Computed values

O7Tl4V2 in P-3m1 | r²SCAN | magnetic moment per atom 0.00 μB/atom
FNTi in P4/nmm | r²SCAN+D4 | magnetic moment per atom 0.00 μB/atom
Bi3F12KNa2 in P3 | r²SCAN | magnetic moment per atom 0.00 μB/atom
Cl2Cr2Se in P63/mmc | r²SCAN+rVV10 (remark: the magnetic order is undecided) | magnetic moment per atom 1.60 μB/atom
HgMoO4 in C2/c | r²SCAN+rVV10 | magnetic moment per atom 0.00 μB/atom
Bi2Li in Fm-3m | r²SCAN+rVV10 | magnetic moment per atom 0.00 μB/atom
ClFe3O6Pb2 in P-1 | r²SCAN+U (remark: the magnetic order is undecided) | magnetic moment per atom 0.42 μB/atom
CaCu2Li2P2 in R-3m | HSE06 | magnetic moment per atom 0.00 μB/atom
wurtz-stannite Cu2MgSe4Si | r²SCAN | magnetic moment per atom 0.00 μB/atom
Ba2Na2P in P-3m1 | optB86b-vdW | magnetic moment per atom 0.00 μB/atom
Ba2ZrRuO6 in Fm-3m, on the lattice of Ba2TiRuO6 | PBEsol | magnetic moment per atom 0.20 μB/atom
KNbO6W in Imma | r²SCAN | magnetic moment per atom 0.00 μB/atom
Ca2SbI in Pnma | r²SCAN | magnetic moment per atom 0.00 μB/atom
BiBrCaO2 in Cmcm | r²SCAN | magnetic moment per atom 0.00 μB/atom
InNZr3 in Pm-3m | PBE | magnetic moment per atom 0.00 μB/atom
Ge3Na2P3 in C2/m | r²SCAN+rVV10 | magnetic moment per atom 0.00 μB/atom
Y4CAsS2 in I4/mmm | r²SCAN | magnetic moment per atom 0.00 μB/atom
Fe5N4Pd in P-4m2 | r²SCAN | magnetic moment per atom 0.32 μB/atom
HfNiRh5Ti in P4/mmm | PBEsol | magnetic moment per atom 0.00 μB/atom
Cd2SiO4 in I-42m | HSE06 | magnetic moment per atom 0.00 μB/atom
AlF2MoNaO4 in P21/c | r²SCAN | magnetic moment per atom 0.00 μB/atom
AlNaP8 in P-1 | r²SCAN+rVV10 | magnetic moment per atom 0.00 μB/atom
HfIr6Ta in P4/mmm | r²SCAN | magnetic moment per atom 0.00 μB/atom
FeVF6 in R-3 | r²SCAN+U | magnetic moment per atom 0.38 μB/atom
La5ThIn2 in P4/mmm | r²SCAN+rVV10 | magnetic moment per atom 0.00 μB/atom
CsNaPtAs2 in Cmcm | r²SCAN+rVV10 | magnetic moment per atom 0.00 μB/atom
Ca2Mn3O8 in C2/m | PBE | magnetic moment per atom 0.00 μB/atom
Fe4Ge3Ni5 in P4/mmm | r²SCAN | magnetic moment per atom 0.93 μB/atom
YZn3 in Pnma | r²SCAN+rVV10 | magnetic moment per atom 0.00 μB/atom
Fe2GaSc in I4/mmm | r²SCAN | magnetic moment per atom 0.00 μB/atom
MgO4W in C2/m | PBE | magnetic moment per atom 0.00 μB/atom
KCa2InBr6 in Amm2 | r²SCAN+rVV10 | magnetic moment per atom 0.00 μB/atom